{"compound": "AsCaLaTe", "space_group": "P4/mmm", "method": "PBEsol", "unit cell volume [Å³]": 119.5, "number of formula units Z": 1}
{"compound": "BFeNi2", "space_group": "Pnma", "method": "PBEsol", "unit cell volume [Å³]": 148.6, "number of formula units Z": 4}
{"compound": "S4Te2Ti3", "space_group": "C2/m", "method": "optB88-vdW", "unit cell volume (18 atoms) [Å³]": 426.5}
{"compound": "HfTiN", "space_group": "P3m1", "method": "r2SCAN", "unit cell volume [Å³]": 41.98, "number of formula units Z": 1}
{"compound": "PaUV", "space_group": "P63/mmc", "method": "PBE", "unit cell volume [Å³]": 112.7, "number of formula units Z": 2}
{"compound": "Tc2Th", "space_group": "P63/mmc", "method": "PBEsol", "unit cell volume (Z = 4) [Å³]": 225.0}
{"compound": "Mg4SSe3", "space_group": "R3m", "method": "PBEsol", "unit cell volume (hexagonal axes) [Å³]": 605.3, "number of formula units Z": 3, "volume per atom [Å³]": 25.22}
{"compound": "kappa-phase Hf9Mo4Si", "method": "r2SCAN", "unit cell volume (28 atoms) [Å³]": 558.9}